Calculated properties

We ran r2SCAN+rVV10 on cubic KClO4 in F-43m and found that its magnetic moment is 0.00 μB/formula unit.
We ran GGA-PBE on Na2SO4 in Fd-3m and found that its magnetic moment is 0.00 μB/formula unit.
We ran GGA-PBE on Pb2BO3I in P321 and found that its magnetic moment is 0.00 μB/formula unit.
We ran r2SCAN+rVV10 on lead tin telluride (PbSn4Te5) in R-3m and found that its magnetic moment is 0.00 μB/formula unit.
When CrMn6Ge6 in P6/mmm is calculated with r²SCAN, the magnetic moment is 9.84 μB/formula unit.
We ran r2SCAN+U+rVV10 on GeV2I6 in C2/m and found that its magnetic moment is 6.00 μB/formula unit.
We ran r²SCAN on GaHfN in Cccm and found that its magnetic moment is 0.00 μB/formula unit.
We ran WC on hafnium titanium tungsten oxide (HfTi2WO8) in Imm2 (remark: another spin order may be lower) and found that its magnetic moment is 1.88 μB/formula unit.